Simulation summary

NH4HCO3 (space group Pccn) by r²SCAN+rVV10 → G 7.4 GPa, modulus of elasticity in tension 20.1 GPa, transverse contraction ratio 0.37, density 1.64 g cm⁻³, bulk modulus of elasticity 21.9 GPa, Ranganathan–Ostoja-Starzewski anisotropy index 6.3 [experimental value: density 1.586 g/cm³ (298 K)]
ZrC5H5Br3 (space group P-1) by r²SCAN+rVV10 → G 8.1 GPa, modulus of elasticity in tension 20.8 GPa, transverse contraction ratio 0.28, density 3.24 g cm⁻³, bulk modulus of elasticity 15.1 GPa, Ranganathan–Ostoja-Starzewski anisotropy index 1.9
NbRu2Pt (space group P4/mmm) by DFT (r2SCAN) → G 171 GPa, modulus of elasticity in tension 428 GPa, transverse contraction ratio 0.25, density 13.8 g cm⁻³, bulk modulus of elasticity 291 GPa, Ranganathan–Ostoja-Starzewski anisotropy index 0.47
KMgIrH6 (space group P312) by DFT (r2SCAN) → G 16.6 GPa, modulus of elasticity in tension 43.0 GPa, transverse contraction ratio 0.29, density 3.82 g cm⁻³, bulk modulus of elasticity 31.7 GPa, Ranganathan–Ostoja-Starzewski anisotropy index 1.9
C8H18N2NiP2S2 (space group P21/c) by r²SCAN+rVV10 → G 5.6 GPa, modulus of elasticity in tension 14.3 GPa, transverse contraction ratio 0.27, density 1.58 g cm⁻³, bulk modulus of elasticity 9.7 GPa, Ranganathan–Ostoja-Starzewski anisotropy index 1.1
Er2Re4Mn3B6 (space group R-3m) by DFT (r2SCAN) → G 131 GPa, modulus of elasticity in tension 313 GPa
HoCuIn (space group P-62m) by DFT (r2SCAN) → G 45.2 GPa, modulus of elasticity in tension 115 GPa, transverse contraction ratio 0.28, density 9.28 g cm⁻³, bulk modulus of elasticity 86.1 GPa, Ranganathan–Ostoja-Starzewski anisotropy index 1.9
YFeCrO5 (space group P21/c) by r²SCAN+U → G 82.2 GPa, modulus of elasticity in tension 214 GPa, transverse contraction ratio 0.30, density 5.15 g cm⁻³, bulk modulus of elasticity 174 GPa, Ranganathan–Ostoja-Starzewski anisotropy index 0.32
CsSnSb (space group P63mc) by r²SCAN+rVV10 → G 14.1 GPa, modulus of elasticity in tension 35.5 GPa, transverse contraction ratio 0.26, density 5.08 g cm⁻³, bulk modulus of elasticity 24.7 GPa, Ranganathan–Ostoja-Starzewski anisotropy index 0.13
V2O5 (space group Pnma) by r²SCAN+U+rVV10 → G 36 GPa, modulus of elasticity in tension 89 GPa
YBiO (space group P4/nmm) by r²SCAN+rVV10 → G 30 GPa, modulus of elasticity in tension 80 GPa
ZrPt (space group Pm-3m) by DFT (r2SCAN) → G 17.7 GPa, modulus of elasticity in tension 51.3 GPa, transverse contraction ratio 0.45, density 12.7 g cm⁻³, bulk modulus of elasticity 178 GPa, Ranganathan–Ostoja-Starzewski anisotropy index 2.9
MgAl2Se4 (space group P-42m) by r²SCAN+rVV10 → G 22.2 GPa, modulus of elasticity in tension 57.4 GPa, transverse contraction ratio 0.29, density 3.75 g cm⁻³, bulk modulus of elasticity 45.0 GPa, Ranganathan–Ostoja-Starzewski anisotropy index 1.6
Ti4Au4C3 (space group P-6m2) by DFT (r2SCAN) → G 74 GPa, modulus of elasticity in tension 195 GPa
LaY3Rh4 (space group R-3m) by DFT (r2SCAN) → G 20.0 GPa, modulus of elasticity in tension 56.6 GPa, transverse contraction ratio 0.41, density 8.19 g cm⁻³, bulk modulus of elasticity 108 GPa, Ranganathan–Ostoja-Starzewski anisotropy index 0.66
Cs3In2Cl9 (space group R-3c) by r²SCAN+rVV10 → G 10.1 GPa, modulus of elasticity in tension 25.5 GPa, transverse contraction ratio 0.27, density 3.79 g cm⁻³, bulk modulus of elasticity 18.1 GPa, Ranganathan–Ostoja-Starzewski anisotropy index 0.25
Sr2CaTaO6 (space group P21/c) by DFT (r2SCAN) → G 56.0 GPa, modulus of elasticity in tension 145 GPa, transverse contraction ratio 0.29, density 5.70 g cm⁻³, bulk modulus of elasticity 116 GPa, Ranganathan–Ostoja-Starzewski anisotropy index 0.16
LuPtSi (space group Pnma) by DFT (r2SCAN) → G 71.6 GPa, modulus of elasticity in tension 186 GPa, transverse contraction ratio 0.30, density 12.4 g cm⁻³, bulk modulus of elasticity 150 GPa, Ranganathan–Ostoja-Starzewski anisotropy index 0.30
CuAuGa2O4 (space group P-6m2) by DFT (r2SCAN) → G 63.0 GPa, modulus of elasticity in tension 169 GPa, transverse contraction ratio 0.34, density 8.40 g cm⁻³, bulk modulus of elasticity 171 GPa, Ranganathan–Ostoja-Starzewski anisotropy index 2.5
C9H14Br5Cu2N (space group P-1) by r²SCAN+rVV10 → G 5.2 GPa, modulus of elasticity in tension 13.7 GPa, transverse contraction ratio 0.32, density 2.75 g cm⁻³, bulk modulus of elasticity 12.4 GPa, Ranganathan–Ostoja-Starzewski anisotropy index 1.3
ZrTa2C3 (space group P-3m1) by DFT (r2SCAN) → G 216 GPa, modulus of elasticity in tension 523 GPa
Al8C3N4 (space group R-3m) by DFT (r2SCAN) → G 115 GPa, modulus of elasticity in tension 285 GPa, transverse contraction ratio 0.24, density 3.10 g cm⁻³, bulk modulus of elasticity 184 GPa, Ranganathan–Ostoja-Starzewski anisotropy index 0.21 [experimental value: density 3.05 g/cm³]
Ca6Se5 (space group C2/m) by r²SCAN+rVV10 → G 31.9 GPa, modulus of elasticity in tension 77.6 GPa, transverse contraction ratio 0.22, density 3.47 g cm⁻³, bulk modulus of elasticity 45.9 GPa, Ranganathan–Ostoja-Starzewski anisotropy index 0.22
Nd4Ti3SnO14 (space group R-3m) by DFT (r2SCAN) → G 101 GPa, modulus of elasticity in tension 257 GPa
BeCdSn2P4 (space group I-4) by DFT (r2SCAN) → G 41 GPa, modulus of elasticity in tension 104 GPa
FePd5Pt6 (space group Cmmm) by DFT (r2SCAN) → G 74.4 GPa, modulus of elasticity in tension 201 GPa, transverse contraction ratio 0.35, density 16.3 g cm⁻³, bulk modulus of elasticity 224 GPa, Ranganathan–Ostoja-Starzewski anisotropy index 0.76
Ba2NiScPO3 (space group P4/nmm) by DFT (r2SCAN) → G 48 GPa, modulus of elasticity in tension 122 GPa
Sc3AlN2 (space group P63/mmc) by DFT (PBEsol) → G 96 GPa, modulus of elasticity in tension 232 GPa
Pd(SeO3)2 (space group P21/c) by DFT (r2SCAN) → G 23.9 GPa, modulus of elasticity in tension 59.8 GPa, transverse contraction ratio 0.25, density 4.61 g cm⁻³, bulk modulus of elasticity 34.9 GPa, Ranganathan–Ostoja-Starzewski anisotropy index 3.8
LaMoO4 (space group Cmcm) by r²SCAN+U → G 40.5 GPa, modulus of elasticity in tension 105 GPa, transverse contraction ratio 0.29, density 5.42 g cm⁻³, bulk modulus of elasticity 82.7 GPa, Ranganathan–Ostoja-Starzewski anisotropy index 2.3
Mg6GaSn (space group P4/mmm) by DFT (r2SCAN) → G 27.5 GPa, modulus of elasticity in tension 68.9 GPa, transverse contraction ratio 0.26, density 3.28 g cm⁻³, bulk modulus of elasticity 46.9 GPa, Ranganathan–Ostoja-Starzewski anisotropy index 0.03
Ag2ZnGeSeS3 (space group Cm) by r²SCAN+rVV10 → G 19 GPa, modulus of elasticity in tension 51 GPa